Task: estimate the DFT-r2SCAN result for LaPtIn4 (space group Cmcm).
Answer: stiffness matrix element C11 127 GPa, stiffness matrix element C12 40.5 GPa, stiffness matrix element C13 72.8 GPa, stiffness matrix element C22 141 GPa, stiffness matrix element C23 49.4 GPa and stiffness matrix element C33 100 GPa

Task: estimate the DFT-r2SCAN result for La2PtCu (space group Amm2).
Answer: interband ε_2 at 0.5 eV 69, interband ε_2 at 0.75 eV 40, interband ε_2 at 1 eV 29, interband ε_2 at 1.25 eV 21, interband ε_2 at 1.5 eV 16 and interband ε_2 at 2 eV 11